We ran r2SCAN+U on LaO$_8$P$_2$V [C2] and found that its elastic constant (C11) is 117 GPa, its elastic constant (C12) is 60.5 GPa, its elastic constant (C13) is 45.4 GPa, its elastic constant (C22) is 227 GPa, its elastic constant (C23) is 101 GPa and its elastic constant (C33) is 175 GPa.

We ran r2SCAN+rVV10 on Ba$_5$I$_4$Pd [C2/m] and found that its states at the Fermi level per eV per atom of its element (Ba 5d) is 0.58, its states at the Fermi level per eV per atom of its element (Pd 4d) is 0.082 and its states at the Fermi level per eV per atom of its element (I 5p) is 0.028.

We ran r2SCAN+D3(BJ) on PtSe$_4$Ta [P$\bar{3}$m1] (P$\bar{3}$m1 chemical order, 50% hetero-pairs) and found that its volume is 22.5 Å³ per atom.

We ran r2SCAN+U on Cl$_8$Cs$_3$Pu$_2$ [P$\bar{1}$] and found that its site moments (Pu) is 5.10 μB.

When Lu2AsTe [No. 194] is calculated with MS0, the volume is 24.6 Å³ per atom.

We ran DFT-HSE06 on AgCrS$_4$Ti [I2$_1$2$_1$2$_1$] and found that its electronic permittivity is 10.1, its refractive index is 3.18, its birefringence is 0.168, its reflectance below the gap is 0.272 and its electronic polarisability is 24.2 Å³ per formula unit.

When CaSe$_8$Sr$_3$Y$_3$ [R$\bar{3}$m] is calculated with r2SCAN+rVV10 (remark: metallic, and in good metals electrons carry most of the heat), the bulk over shear modulus is 1.58, the longitudinal sound speed is 4.62 km/s, the transverse sound speed is 2.70 km/s, the mean sound speed is 3.00 km/s, the Debye temperature is 294 K and the minimum lattice thermal conductivity is 0.60 W/(m K).

When n-type conduction in AgCr$_2$O$_8$Sc [I$\bar{4}$m2] is calculated with HSE06 + spin-orbit coupling, the Seebeck coefficient at 600 K (doping 1e+18 per cm³) is -620 μV/K, the Seebeck coefficient at 600 K (doping 1e+19 per cm³) is -422 μV/K, the Seebeck coefficient at 600 K (doping 1e+20 per cm³) is -231 μV/K and the Seebeck coefficient at 600 K (doping 1e+21 per cm³) is -88 μV/K.